Simulation summary

Compound  Space group  Theory  Result
TiGeO4  F-43m  DFT (LDA)  cell volume 529.8 Å³; number of formula units Z 4
In5GaN6  P3m1  GFN1-xTB (tight binding)  conventional cell volume 198.6 Å³; number of formula units Z 1; volume per atom 16.55 Å³
C12H16Cl2CuN4O2  P-1, no. 2  rVV10  cell volume V (Z = 1) 361.7 Å³; volume per atom 9.775 Å³
Ba2Zn3Ag  R-3m, no. 166  N12  unit cell volume (hexagonal axes, Z = 3) 451.3 Å³
CsErZnTe3  Cmcm  B3LYP  cell volume V (24 atoms) 941.3 Å³; volume per atom 39.22 Å³
W3Mo2  C2/m, no. 12  EAM (force field)  unit cell volume (10 atoms) 158.7 Å³
CoNiSn  P6_3/mmc, no. 194  DFT-r2SCAN  cell volume (6 atoms) 82.92 Å³
YTi4N5  P3, no. 143  DFT-r2SCAN  cell volume 881.6 Å³; number of atoms in the cell 80
Zr4Mo7Ge6  Im-3m  MACE-MPA-0 (machine-learned potential)  unit cell volume (34 atoms) 588.6 Å³
LaAuAl  P-62m  DFT-r2SCAN  unit-cell volume (Z = 3) 210.3 Å³
L12 Ni3Al  -  DFT-PBEsol  unit-cell volume 43.58 Å³; number of formula units Z 1; volume per atom 10.89 Å³
zinc-blende SnGe  -  DFT-r2SCAN  unit-cell volume (8 atoms) 230.1 Å³
B2NP  P-4m2, no. 115  DFT-PBEsol  conventional cell volume 34.43 Å³; number of atoms in the cell 4
L1₀-ordered AuAg  -  PET-OMat-S (machine-learned potential)  volume of the conventional unit cell 35.60 Å³; number of formula units Z 1
MnRuRhGe  F-43m, no. 216  MACE-MPA-0 (machine-learned potential)  cell volume 222.0 Å³; number of atoms in the cell 16
Ca3Ni4In2  C2/m  DFT-r2SCAN  volume of the conventional unit cell 366.7 Å³; number of atoms in the cell 18; volume per atom 20.37 Å³